Computed values

With r²SCAN+rVV10 with HSE06 band edges, we obtain for H in an interstitial position in ordered GeSe0.875S0.125 in P-1 (in the growth that favours it most) a formation energy with the Fermi level at midgap of 1.55 eV.

With r²SCAN with HSE06 band edges, we obtain for Mg on Al's site in Ga3AlO6 in P-1 (in the growth that favours it most) (remark: further charges may be stable) a formation energy with the Fermi level at midgap of 0.96 eV.

Calculations on Hg vacancy in BaHgSe2 in Pmc21 (site 2b at 0.5 0.14 0.51, in the growth that favours it most) with r²SCAN+rVV10 with HSE06 band edges yield a formation energy with the Fermi level at midgap of 1.12 eV.

With r²SCAN with HSE06 band edges, we obtain for the O vacancy in BaZnCO3F2 in P6_3/m (in the growth that favours it most) (remark: further charges may be stable) a formation energy with the Fermi level at midgap of 2.04 eV.

With r²SCAN with HSE06 band edges, we obtain for a S-on-Sn antisite defect in SnGa4S7 in Pc (in the growth that favours it most) a formation energy with the Fermi level at midgap of 1.85 eV.

With r²SCAN+rVV10 with HSE06 band edges, we obtain for a Te-on-Cd antisite defect in ordered Cd0.75Zn0.25Te in P-43m (in the growth that favours it most) (remark: further charges may be stable) a formation energy with the Fermi level at midgap of 1.53 eV.

Calculations on N on O's site in CaZn3O4 in Cm (site 2a at 0.31 0 0.29, in the growth that favours it most) with r²SCAN with HSE06 band edges (remark: further charges may be stable) yield a formation energy with the Fermi level at midgap of 2.21 eV.

Calculations on Li on Ca's site in rock-salt CaSe in Fm-3m (in the growth that favours it most) with r²SCAN+rVV10 with HSE06 band edges (remark: further charges may be stable) yield a formation energy with the Fermi level at midgap of 0.00 eV.

With r²SCAN with HSE06 band edges, we obtain for a Li dopant on a Sr site in SnSrO3 in Imma (in the growth that favours it most) (remark: The perfect crystal gains by a distortion that a defect or a carrier set off in another calculation, so it is probably unstable at 0 K, and these numbers are for the undistorted form) a formation energy with the Fermi level at midgap of 1.70 eV.

Calculations on a Se-on-S antisite defect in Zn3SeS2 in Cc (site 4a at 0.39 0.25 0.63, in the growth that favours it most) with r²SCAN with HSE06 band edges yield a formation energy with the Fermi level at midgap of -0.01 eV.

With r²SCAN with HSE06 band edges, we obtain for an Ir-on-vanadium antisite defect in V3IrO9 in C2/c (site 4e at 0 0.47 0.25, in the growth that favours it most) (remark: further charges may be stable) a formation energy with the Fermi level at midgap of 2.80 eV.

With r²SCAN+rVV10 with HSE06 band edges, we obtain for Sm on Zn's site in MgZnTe2 in I-42d (in the growth that favours it most) (remark: further charges may be stable) a formation energy with the Fermi level at midgap of 1.57 eV.

With r²SCAN with HSE06 band edges, we obtain for the C vacancy in Al2CS in I-42d (in the growth that favours it most) (remark: further charges may be stable) a formation energy with the Fermi level at midgap of 1.73 eV.

With r²SCAN with HSE06 band edges, we obtain for Tb on Pb's site in tetragonal PbTiO3 in P4mm (in the growth that favours it most) (remark: further charges may be stable) a formation energy with the Fermi level at midgap of -0.06 eV.

Calculations on a Zn dopant on a Mg site in rocksalt MgSe in Fm-3m (in the growth that favours it most) with r²SCAN with HSE06 band edges yield a formation energy with the Fermi level at midgap of 0.77 eV.

With r²SCAN with HSE06 band edges, we obtain for Sn on As's site in Sr2Zn2As3 in C2/m (site 4i at 0.43 0 0.38, in the growth that favours it most) a formation energy with the Fermi level at midgap of 1.41 eV.

With r²SCAN+rVV10 with HSE06 band edges, we obtain for the Ca vacancy in AgLaCaTe3 in P2_1/m (in the growth that favours it most) a formation energy with the Fermi level at midgap of 1.18 eV.

Calculations on the Sr vacancy in TaInSr2O6 in C2/m (in the growth that favours it most) with r²SCAN with HSE06 band edges (remark: further charges may be stable) yield a formation energy with the Fermi level at midgap of 0.20 eV.

Calculations on a F dopant on an O site in Mo3InLiO8 in P3m1 (site 3d at 0.16 0.84 0.78, in the growth that favours it most) with r²SCAN with HSE06 band edges (remark: further charges may be stable) yield a formation energy with the Fermi level at midgap of 0.31 eV.

With r²SCAN with HSE06 band edges, we obtain for a S-on-Ga antisite defect in chalcopyrite GaAgS2 (in the growth that favours it most) a formation energy with the Fermi level at midgap of 2.32 eV.

With r²SCAN+rVV10 with HSE06 band edges, we obtain for a Ti dopant on a Ta site in PdTa2S6 in C2/m (in the growth that favours it most) a formation energy with the Fermi level at midgap of 0.52 eV.

With r²SCAN with HSE06 band edges, we obtain for O vacancy in Nd(IO3)3 in P21/c (site 4e at 0.33 0.59 0.88, in equilibrium with the phases into which the crystal would decompose) (remark: further charges may be stable) a formation energy with the Fermi level at midgap of 1.57 eV.

Calculations on Si on Al's site in CaAl2SiO6 in Cc (site 4a at 0.3 0.4 0.97, in the growth that favours it most) with r²SCAN with HSE06 band edges yield a formation energy with the Fermi level at midgap of -1.35 eV.

Calculations on a Mg dopant on a Cu site in BeCu2SiTe4 in I-42m (in the growth that favours it most) with r²SCAN+rVV10 with HSE06 band edges (remark: further charges may be stable) yield a formation energy with the Fermi level at midgap of 1.05 eV.